Task: estimate the r²SCAN result for CaSc3(BO3)4 [#155].
Answer: averaged Ca self-IFC 64 N/m, averaged Sc self-IFC 183 N/m, averaged B self-IFC 556 N/m and averaged O self-IFC 298 N/m